crystal & space group & functional & remark & undoped carriers of each sign (300 K) [per cm³] & undoped carriers of each sign (600 K) [per cm³] & undoped carriers of each sign (900 K) [per cm³] \\
\hline
cubic V$_{3}$Zn$_{2}$N & P4$_{1}$32 & r2SCAN+SOC & The undoped crystal's own electrons and holes change the coefficient by 10 μV/K or more up to 10²¹ per cm³ at 300 K, up to 10²¹ at 600 K and up to 10²¹ at 900 K, and the second set's often at heavier doping and lower temperature too. Those values, of which some even have their sign reversed, hang on the overlap, and on giving electrons and holes the same relaxation time. r2SCAN can close a real gap. HSE06 gives these bands no gap & 6.5e+20 & 9.9e+20 & 1.4e+21 \\